At the HSE06 hybrid DFT level, Zr3Nb2N6 (space group P63/mmc) shows a volume of 11.8 Å³/atom.
At the r2SCAN meta-GGA level, Pd₇As₂Te (space group I4/mmm, No. 139) shows a colour CIELAB (L*) of 76, a colour CIELAB (a*) of 3, a colour CIELAB (b*) of 7 and a colour CIELAB (C*) of 8.